Simulation summary

Within DFT-r2SCAN, Ca2CrN2 (C2/m) is found to have a logarithmic volume derivative of the magnetic moment of 1.54 and an inverse volume compressibility of 86.5 GPa.
Within DFT-r2SCAN, triclinic Fe₂Sc₃Ge₄ (P1̄) is found to have an elastic constant C24 of 3.5 GPa, an elastic constant C25 of 6.1 GPa, an elastic constant C26 of -4.3 GPa, an elastic constant C34 of -23.4 GPa, an elastic constant C35 of -5.5 GPa and an elastic constant C36 of -0.8 GPa.